| compound | space group | system | method | remark | result |
|---|---|---|---|---|---|
| ScNbO4 | Pnc2 | interstitial H | r²SCAN with HSE06 band edges | - | unpaired electrons (charge +1) 0.00; unpaired electrons (charge 0) 1; unpaired electrons (charge -1) 0.00 |
| NbS4 | C2/c | substitutional Cl on the S site (ClS), frac. coords [0.01, 0.15, 0.02], Wyckoff symbol 8f | r²SCAN+rVV10 with HSE06 band edges | further charges may be stable | unpaired electrons (charge 0) 1; unpaired electrons (charge -1) 0.00 |
| CuBaSF | P4/nmm | substitutional La on the Ba site (LaBa) | r²SCAN with HSE06 band edges | further charges may be stable | unpaired electrons (charge +1) 0.00; unpaired electrons (charge 0) 1 |
| Ga2SiS | I-42d | Si self-interstitial (Si_i) | r²SCAN with HSE06 band edges | - | unpaired electrons (charge +2) 0.00; unpaired electrons (charge +1) 1; unpaired electrons (charge 0) 0.00; unpaired electrons (charge -1) 1; unpaired electrons (charge -2) 0.00 |
| Zn4P6N12S | I-43m | S antisite on the Zn site (SZn) | r²SCAN with HSE06 band edges | - | unpaired electrons (charge +3) 1; unpaired electrons (charge +2) 0.00; unpaired electrons (charge +1) 1; unpaired electrons (charge 0) 0.00; unpaired electrons (charge -1) 1; unpaired electrons (charge -2) 0.00 |
| I-WCu2S4 | - | substitutional F on the S site (FS) | r²SCAN+rVV10 with HSE06 band edges | - | unpaired electrons (charge +1) 0.00; unpaired electrons (charge 0) 1; unpaired electrons (charge -1) 0.00 |
| Y3ONS2 | C2/m | Mn on Y's site, site 4i at 0.39 0 0.06 | r²SCAN with HSE06 band edges | - | unpaired electrons (charge +2) 2; unpaired electrons (charge +1) 3; unpaired electrons (charge 0) 4; unpaired electrons (charge -1) 5 |
| Nb3LiO8 | Cmcm | Nb antisite on the Li site (NbLi) | r²SCAN with HSE06 band edges | further charges may be stable | unpaired electrons (charge +4) 0.00; unpaired electrons (charge +3) 1 |
| SnBeAg2Se4 | I-4 | vacant Be site (VBe) | r²SCAN+rVV10 with HSE06 band edges | further charges may be stable | unpaired electrons (charge 0) 0.00; unpaired electrons (charge -1) 1; unpaired electrons (charge -2) 0.00 |
| rock-salt SrSe | Fm-3m | Sr vacancy | r²SCAN+rVV10 with HSE06 band edges | - | unpaired electrons (charge -1) 1; unpaired electrons (charge -2) 0.00 |
| alpha-GeTe | - | substitutional Re on the Ge site (ReGe) | r²SCAN+rVV10 with HSE06 band edges | - | unpaired electrons (charge +2) 3; unpaired electrons (charge +1) 2; unpaired electrons (charge 0) 1; unpaired electrons (charge -1) 0.00 |
| CuZn2AlSe4 | I-42m | Al vacancy | r²SCAN with HSE06 band edges | further charges may be stable | unpaired electrons (charge 0) 1; unpaired electrons (charge -1) 2; unpaired electrons (charge -2) 1; unpaired electrons (charge -3) 0.00 |
| α-Mg3As2 | - | vacant Mg site (VMg) | r²SCAN with HSE06 band edges | - | unpaired electrons (charge -1) 1; unpaired electrons (charge -2) 0.00 |
| monoclinic Cu2GeS3 | Cc | Ge antisite on the S site (GeS), 4a position with (x, y, z) = (0.38, 0.08, 0.13) | r²SCAN with HSE06 band edges | further charges may be stable | unpaired electrons (charge -1) 1 |
| Au2Sr4BaO8 | I4/mmm | Au antisite on the Ba site (AuBa) | r²SCAN with HSE06 band edges | further charges may be stable | unpaired electrons (charge +1) 0.00; unpaired electrons (charge 0) 1; unpaired electrons (charge -1) 0.00 |
| GaF3 | R-3c | Mg on Ga's site | r²SCAN with HSE06 band edges | further charges may be stable | unpaired electrons (charge 0) 1; unpaired electrons (charge -1) 0.00 |
| ZnGaAlO4 | Imma | O vacancy, site 8i at 0.23 0.25 0.02 | r²SCAN with HSE06 band edges | further charges may be stable | unpaired electrons (charge +2) 0.00; unpaired electrons (charge +1) 1; unpaired electrons (charge 0) 0.00 |
| orthorhombic antiperovskite Ca3AsN | - | vacant As site (VAs) | r²SCAN with HSE06 band edges | further charges may be stable | unpaired electrons (charge +2) 1; unpaired electrons (charge +1) 0.00 |
| 2H-WSe2 | - | vacant W site (VW) | r²SCAN+rVV10 with HSE06 band edges | - | unpaired electrons (charge 0) 2; unpaired electrons (charge -1) 3; unpaired electrons (charge -2) 0.00; unpaired electrons (charge -3) 1 |
| celestine (SrSO4) | - | substitutional C on the O site (CO), Wyckoff 4c, x = 0.41, y = 0.25, z = 0.91 | r²SCAN with HSE06 band edges | - | unpaired electrons (charge +4) 0.00; unpaired electrons (charge +2) 0.00; unpaired electrons (charge +1) 1; unpaired electrons (charge 0) 0.00; unpaired electrons (charge -1) 1; unpaired electrons (charge -2) 0.00 |
| BeZn3Te4 | P-43m | vacant Be site (VBe) | r²SCAN+rVV10 with HSE06 band edges | further charges may be stable | unpaired electrons (charge -1) 1; unpaired electrons (charge -2) 0.00 |
| ZnCdMg6O8 | P4/mmm | vacant Zn site (VZn) | r²SCAN with HSE06 band edges | further charges may be stable | unpaired electrons (charge -1) 1; unpaired electrons (charge -2) 0.00 |
| HgMgS2 | P3m1 | substitutional Fe on the Mg site (FeMg) | r²SCAN with HSE06 band edges | - | unpaired electrons (charge +1) 5; unpaired electrons (charge 0) 4 |
| scheelite-type SrMoO4 | I41/a | Nb on Mo's site | r²SCAN with HSE06 band edges | further charges may be stable | unpaired electrons (charge +1) 0.00; unpaired electrons (charge 0) 1; unpaired electrons (charge -1) 0.00 |
| 27R-SiC | R3m | substitutional B on the Si site (BSi), 3a position with (x, y, z) = (0, 0, 0.44) | r²SCAN with HSE06 band edges | further charges may be stable | unpaired electrons (charge 0) 1; unpaired electrons (charge -1) 0.00 |
| Pt2BaS3 | P4_12_12 | substitutional vanadium on the Pt site | r²SCAN with HSE06 band edges | further charges may be stable | unpaired electrons (charge +2) 1; unpaired electrons (charge +1) 2; unpaired electrons (charge 0) 3; unpaired electrons (charge -1) 4 |
| HfCa2O4 | Pbam | substitutional F on the O site (FO), 4h position, fractional coordinates 0.14, 0.81, 0.5 | r²SCAN with HSE06 band edges | further charges may be stable | unpaired electrons (charge +1) 0.00; unpaired electrons (charge 0) 1 |
| SrO2 | C2/c | vacant Sr site (VSr) | r²SCAN with HSE06 band edges | further charges may be stable | unpaired electrons (charge 0) 2; unpaired electrons (charge -1) 1; unpaired electrons (charge -2) 0.00 |
| DyNaSe2 | R-3m | substitutional N on the Se site (NSe) | r²SCAN+rVV10 with HSE06 band edges | further charges may be stable | unpaired electrons (charge 0) 1; unpaired electrons (charge -1) 0.00 |
| CdTe | - | substitutional Ni on the Cd site (NiCd) | r²SCAN+rVV10 with HSE06 band edges | further charges may be stable | unpaired electrons (charge 0) 2; unpaired electrons (charge -1) 1 |
| NdSO5H | P2_1/c | O self-interstitial (O_i) | r²SCAN with HSE06 band edges | - | unpaired electrons (charge +2) 2; unpaired electrons (charge +1) 1; unpaired electrons (charge 0) 0.00; unpaired electrons (charge -1) 1; unpaired electrons (charge -2) 0.00 |
| ZnMgS2 | P-4m2 | substitutional N on the S site (NS) | r²SCAN with HSE06 band edges | - | unpaired electrons (charge +3) 2; unpaired electrons (charge +1) 0.00; unpaired electrons (charge 0) 1; unpaired electrons (charge -1) 0.00 |